Calculated properties

With r²SCAN, we obtain for monoclinic BeSiSbP [No. 9] a magnetic moment per atom of 0.00 μB/atom.
With r2SCAN+rVV10, we obtain for MgCd2ZnSe4 [I-4] an abs(C<sub>Q</sub>) for Zn of 0.676 MHz, a highest Zn NQR frequency of 0.203 MHz, a principal EFG component V<sub>zz</sub> at the Se site of -7.52 ×10²¹ V/m² and an EFG asymmetry parameter η at the Se site of 0.28.
With r²SCAN, we obtain for cubic Ga<sub>2</sub>YLa [No. 225] a L* of 84, an a* value of 0.00, a CIELAB b* of 1 and a C* of 1.
Calculations on rhombohedral MgSrS<sub>2</sub>O<sub>8</sub> [No. 148] ((0001) plane strained biaxially by -1.5%) with HSE06 yield a lowest zone-center optical phonon frequency (negative if imaginary) of 85.30 cm⁻¹.
With r2SCAN+U, we obtain for rhombohedral MoCr<sub>2</sub>YO<sub>6</sub> [No. 146] an effective hole mass parallel to the ab plane of 6.6 m0 and a hole effective mass along c of 2.6 m0.
With r²SCAN, we obtain for orthorhombic Ni<sub>6</sub>Sr<sub>3</sub>Si<sub>2</sub>P<sub>4</sub> [No. 71] an absorption cross section per unit volume of a small sphere in water from 400 to 700 nm of 28 μm²/μm³ and an absorption cross section per unit volume of a small sphere in water from 700 to 1350 nm of 7.4 μm²/μm³.
Calculations on cristobalite-type boron arsenate with G0W0 from r2SCAN yield a one-shot GW band gap of 8.30 eV.
Calculations on trigonal Pd<sub>2</sub>ZrLaSb<sub>2</sub> [No. 164] with r²SCAN yield a formation enthalpy of -1.02 eV per atom.